Simulation summary

Formula & Symmetry & Functional & Result \\
\hline
NaCm(SeO4)2 & P-1, triclinic & r²SCAN & number of 2p electrons per oxygen atom in filled states 4.8; DOS-weighted average of E − E_VBM over occupied O 2p states -2.50 eV \\
IrNi4Y2Ge3 & P-4m2, tetragonal & r²SCAN & number of 4d electrons per yttrium atom in filled states 2.1; yttrium 4d band centre (filled states only, Fermi level at zero) -2.81 eV; number of 3d electrons per nickel atom in filled states 8.9; nickel 3d band centre (filled states only, Fermi level at zero) -2.19 eV; number of 5d electrons per iridium atom in filled states 8.1; iridium 5d band centre (filled states only, Fermi level at zero) -3.05 eV \\
MgCeSbN & P4/nmm, tetragonal & r²SCAN & number of 5p electrons per antimony atom in filled states 4.4; DOS-weighted average of E − E_VBM over occupied Sb 5p states -2.18 eV; number of 2p electrons per nitrogen atom in filled states 3.7; DOS-weighted average of E − E_VBM over occupied N 2p states -2.57 eV \\
Np2TcIr3P4 & P-4m2 & r²SCAN & number of 6d electrons per neptunium atom in filled states 2.5; number of 5f electrons per neptunium atom in filled states 4.1; neptunium 5f band centre (filled states only, Fermi level at zero) -0.87 eV; number of 4d electrons per technetium atom in filled states 6.2; technetium 4d band centre (filled states only, Fermi level at zero) -2.44 eV; number of 5d electrons per iridium atom in filled states 7.8 \\
Ga4In5 & C2/m, monoclinic & r²SCAN & number of 5s electrons per indium atom in filled states 1.2; indium 5s band centre (filled states only, Fermi level at zero) -4.62 eV; number of 5p electrons per indium atom in filled states 1.6; indium 5p band centre (filled states only, Fermi level at zero) -3.78 eV; number of 4s electrons per gallium atom in filled states 1.2; gallium 4s band centre (filled states only, Fermi level at zero) -5.77 eV \\
Rb3Ce3PuS8 & R-3m & r2SCAN+rVV10 & number of 4p electrons per rubidium atom in filled states 6.0; rubidium 4p band centre (filled states only, Fermi level at zero) -11.31 eV; number of 5d electrons per cerium atom in filled states 1.8; number of 4f electrons per cerium atom in filled states 1.1; cerium 4f band centre (filled states only, Fermi level at zero) -0.59 eV; number of 6d electrons per plutonium atom in filled states 2.1 \\
Nb6PtCu & Pm-3 & r²SCAN & number of 4d electrons per niobium atom in filled states 4.3; niobium 4d band centre (filled states only, Fermi level at zero) -2.22 eV; number of 5d electrons per platinum atom in filled states 8.7; platinum 5d band centre (filled states only, Fermi level at zero) -4.59 eV; number of 3d electrons per copper atom in filled states 9.6; copper 3d band centre (filled states only, Fermi level at zero) -3.37 eV \\
C8H8Br2N2O3 & Cc & r2SCAN+rVV10 & number of 2p electrons per nitrogen atom in filled states 2.7; DOS-weighted average of E − E_VBM over occupied N 2p states -4.62 eV; number of 4p electrons per bromine atom in filled states 5.0; DOS-weighted average of E − E_VBM over occupied Br 4p states -1.55 eV \\
IrHg3K2O6 & C2/m, monoclinic & r²SCAN & number of 2p electrons per oxygen atom in filled states 5.0; oxygen 2p band centre (filled states only, Fermi level at zero) -3.56 eV \\
BiSnSb2 & P4/mmm, tetragonal & r2SCAN+rVV10 & number of 6p electrons per bismuth atom in filled states 2.9; bismuth 6p band centre (filled states only, Fermi level at zero) -3.42 eV; number of 5s electrons per antimony atom in filled states 1.7; antimony 5s band centre (filled states only, Fermi level at zero) -9.07 eV; number of 5p electrons per antimony atom in filled states 3.3; antimony 5p band centre (filled states only, Fermi level at zero) -2.77 eV \\
Sc2Ba2Si2O & I4/mmm, tetragonal & r2SCAN+rVV10 & number of 2p electrons per oxygen atom in filled states 5.0; oxygen 2p band centre (filled states only, Fermi level at zero) -5.51 eV \\
CoFeMnTa & F-43m, cubic & r²SCAN & number of 5d electrons per tantalum atom in filled states 4.1; tantalum 5d band centre (filled states only, Fermi level at zero) -2.93 eV; number of 3d electrons per manganese atom in filled states 5.7; manganese 3d band centre (filled states only, Fermi level at zero) -2.44 eV; number of 3d electrons per iron atom in filled states 7.0; iron 3d band centre (filled states only, Fermi level at zero) -1.68 eV \\
N3H11VCl5 & Pnma, orthorhombic & r2SCAN+U+rVV10 & number of 3d electrons per vanadium atom in filled states 3.2; DOS-weighted average of E − E_VBM over occupied V 3d states -1.61 eV; number of 2p electrons per nitrogen atom in filled states 4.2; DOS-weighted average of E − E_VBM over occupied N 2p states -7.63 eV; number of 1s electrons per hydrogen atom in filled states 0.5; DOS-weighted average of E − E_VBM over occupied H 1s states -7.96 eV \\
GdPd2Al3 & P6/mmm & r²SCAN & number of 5d electrons per gadolinium atom in filled states 2.1; gadolinium 5d band centre (filled states only, Fermi level at zero) -2.22 eV; number of 4f electrons per gadolinium atom in filled states 7.0; gadolinium 4f band centre (filled states only, Fermi level at zero) -5.26 eV; number of 4d electrons per palladium atom in filled states 9.3; palladium 4d band centre (filled states only, Fermi level at zero) -3.72 eV \\
Zr2PdSb3 & P-4m2 & r²SCAN & number of 4d electrons per zirconium atom in filled states 3.1; zirconium 4d band centre (filled states only, Fermi level at zero) -2.11 eV; number of 4d electrons per palladium atom in filled states 9.3; palladium 4d band centre (filled states only, Fermi level at zero) -3.18 eV; number of 5s electrons per antimony atom in filled states 1.6; antimony 5s band centre (filled states only, Fermi level at zero) -9.35 eV \\
VTlCs2F6 & R-3m, rhombohedral & r2SCAN+U & number of 3d electrons per vanadium atom in filled states 2.9; DOS-weighted average of E − E_VBM over occupied V 3d states -2.28 eV; number of 2p electrons per fluorine atom in filled states 5.7; DOS-weighted average of E − E_VBM over occupied F 2p states -4.51 eV \\
C10H12N8O4 & C2/c, monoclinic & r2SCAN+rVV10 & number of 2p electrons per carbon atom in filled states 2.3; DOS-weighted average of E − E_VBM over occupied C 2p states -5.82 eV; number of 1s electrons per hydrogen atom in filled states 0.5; DOS-weighted average of E − E_VBM over occupied H 1s states -7.95 eV; number of 2p electrons per oxygen atom in filled states 4.7; DOS-weighted average of E − E_VBM over occupied O 2p states -3.36 eV \\
MoTiAs & P-62m, hexagonal & r²SCAN & number of 4p electrons per arsenic atom in filled states 3.6; arsenic 4p band centre (filled states only, Fermi level at zero) -4.63 eV \\
La8Ge5P & I-4, tetragonal & r²SCAN & number of 5d electrons per lanthanum atom in filled states 2.0; number of 4f electrons per lanthanum atom in filled states 0.2; lanthanum 4f band centre (filled states only, Fermi level at zero) -1.45 eV; number of 4s electrons per germanium atom in filled states 1.4; germanium 4s band centre (filled states only, Fermi level at zero) -7.82 eV; number of 4p electrons per germanium atom in filled states 3.0 \\
K6PtAs2 & R-3m & r2SCAN+rVV10 & number of 3p electrons per potassium atom in filled states 6.0; potassium 3p band centre (filled states only, Fermi level at zero) -15.64 eV; number of 5d electrons per platinum atom in filled states 9.4; platinum 5d band centre (filled states only, Fermi level at zero) -2.17 eV; number of 4s electrons per arsenic atom in filled states 1.8; arsenic 4s band centre (filled states only, Fermi level at zero) -9.89 eV \\
Hf3TiC4 & Pm-3m & r²SCAN & number of 5d electrons per hafnium atom in filled states 2.8; number of 3d electrons per titanium atom in filled states 2.6; titanium 3d band centre (filled states only, Fermi level at zero) -2.67 eV; number of 2p electrons per carbon atom in filled states 3.3; carbon 2p band centre (filled states only, Fermi level at zero) -2.86 eV \\
HfYGe4 & Amm2, orthorhombic & r²SCAN & number of 4p electrons per germanium atom in filled states 2.7; germanium 4p band centre (filled states only, Fermi level at zero) -3.19 eV \\
InIr5Y2Si2 & P4/mbm, tetragonal & r²SCAN & number of 4d electrons per yttrium atom in filled states 2.1; yttrium 4d band centre (filled states only, Fermi level at zero) -3.44 eV; number of 5d electrons per iridium atom in filled states 8.1; iridium 5d band centre (filled states only, Fermi level at zero) -3.20 eV; number of 5s electrons per indium atom in filled states 1.1; indium 5s band centre (filled states only, Fermi level at zero) -6.74 eV \\
Sc2Rh5GeB2 & P4/mbm & r²SCAN & number of 4p electrons per germanium atom in filled states 2.9; germanium 4p band centre (filled states only, Fermi level at zero) -4.33 eV; number of 2p electrons per boron atom in filled states 2.5; boron 2p band centre (filled states only, Fermi level at zero) -4.62 eV \\
GaCa2Si2 & C2/m, monoclinic & r²SCAN & number of 4s electrons per gallium atom in filled states 1.2; gallium 4s band centre (filled states only, Fermi level at zero) -7.48 eV; number of 4p electrons per gallium atom in filled states 2.8; gallium 4p band centre (filled states only, Fermi level at zero) -3.18 eV; number of 3p electrons per silicon atom in filled states 3.4; silicon 3p band centre (filled states only, Fermi level at zero) -2.96 eV \\
CaHgSiO4·H2O & Cc, monoclinic & r²SCAN & number of 5d electrons per mercury atom in filled states 9.8; DOS-weighted average of E − E_VBM over occupied Hg 5d states -5.32 eV; number of 1s electrons per hydrogen atom in filled states 0.4; DOS-weighted average of E − E_VBM over occupied H 1s states -6.89 eV; number of 3p electrons per silicon atom in filled states 0.9; DOS-weighted average of E − E_VBM over occupied Si 3p states -3.63 eV \\
NiBa3Sb2O9 & P63mc, hexagonal & r2SCAN+U & number of 5p electrons per antimony atom in filled states 1.1; DOS-weighted average of E − E_VBM over occupied Sb 5p states -4.90 eV; number of 2p electrons per oxygen atom in filled states 5.2; DOS-weighted average of E − E_VBM over occupied O 2p states -2.28 eV \\
CrFe3 & Fm-3m & r²SCAN & number of 3d electrons per chromium atom in filled states 5.1; chromium 3d band centre (filled states only, Fermi level at zero) -2.90 eV; number of 3d electrons per iron atom in filled states 6.7; iron 3d band centre (filled states only, Fermi level at zero) -2.99 eV \\
SnTi4Sb2 & I-42d, tetragonal & r²SCAN & number of 3d electrons per titanium atom in filled states 3.0; titanium 3d band centre (filled states only, Fermi level at zero) -1.75 eV; number of 5s electrons per tin atom in filled states 1.4; tin 5s band centre (filled states only, Fermi level at zero) -8.10 eV; number of 5p electrons per tin atom in filled states 3.2; tin 5p band centre (filled states only, Fermi level at zero) -2.86 eV \\
Mn2CaSr4O6S2 & P-4m2, tetragonal & r²SCAN & number of 3d electrons per manganese atom in filled states 5.0; manganese 3d band centre (filled states only, Fermi level at zero) -3.46 eV; number of 2p electrons per oxygen atom in filled states 5.2; oxygen 2p band centre (filled states only, Fermi level at zero) -3.58 eV; number of 3p electrons per sulfur atom in filled states 5.4; sulfur 3p band centre (filled states only, Fermi level at zero) -2.65 eV \\
C15H8FNO2 & P-1, triclinic & r2SCAN+rVV10 & number of 2p electrons per nitrogen atom in filled states 3.6; DOS-weighted average of E − E_VBM over occupied N 2p states -6.05 eV; number of 2p electrons per fluorine atom in filled states 5.3; DOS-weighted average of E − E_VBM over occupied F 2p states -6.33 eV \\
TaNi6Ga & P-6m2 & r²SCAN & number of 5d electrons per tantalum atom in filled states 4.1; tantalum 5d band centre (filled states only, Fermi level at zero) -3.50 eV; number of 3d electrons per nickel atom in filled states 8.8; nickel 3d band centre (filled states only, Fermi level at zero) -2.12 eV; number of 4s electrons per gallium atom in filled states 1.2; gallium 4s band centre (filled states only, Fermi level at zero) -7.90 eV \\